First-principles data

Fe2CoNi (Pmmm), (110) surface, 8.1 Å film
functional: PBEsol
mean distance to the nearest neighbour: 2.435 Å
distance between the film's outermost nuclei: 6.051 Å
shortest distance between two atoms: 2.424 Å

tetragonal Zn₂GeSiAs₄ (I-4, no. 82)
functional: MACE-MPA-0 (machine-learned potential)
elastic constant C44: 39.95 GPa
Poisson's ratio (Hill average): 0.308
longitudinal speed of sound in a polycrystal: 4.724 km/s
transverse speed of sound in a polycrystal: 2.487 km/s
elastic Debye temperature: 291.7 K

orthorhombic Hf₃GeAs₂ (Immm, no. 71)
functional: r2SCAN
interband ε2 (0.5 eV): 16
interband ε2 (0.75 eV): 8.5
interband ε2 (1 eV): 9.1
interband ε2 (1.25 eV): 8.7
interband ε2 (1.5 eV): 8.3
interband ε2 (2 eV): 10

trigonal ScAl₅N₆ (P3m1, no. 156)
functional: r2SCAN
lattice constant a: 3.163 Å
lattice constant c: 15.27 Å
density: 3.310 g/cm³
mean distance to the nearest neighbour: 1.907 Å

monoclinic Ba₂SrTeO₆ (C2/m, no. 12), for T = 300 K
functional: r2SCAN
frequency below which heat is carried (50%): 105 cm-1
frequency below which heat is carried (90%): 414 cm-1

cubic V₄SiSe₄S₄ (F-43m, no. 216)
functional: r2SCAN+U and PBEsol+U
elastic constant (C44): 40.5 GPa
elastic constant (C55): 40.0 GPa
elastic constant (C66): 45.1 GPa
elastic constant (C15): -0.8 GPa
elastic constant (C25): 0.3 GPa
elastic constant (C35): -1.1 GPa

CoNiSb6 (C2/m), (001) surface, no spin
functional: r2SCAN+rVV10
surface energy: 0.92 J/m2

orthorhombic Rb₂PbO₃ (Pnma, no. 62), (110)-oriented surface, 7.9 Å thick
functional: MACE-MPA-0+D3(BJ) (machine-learned potential)
surface energy: 0.56 J/m2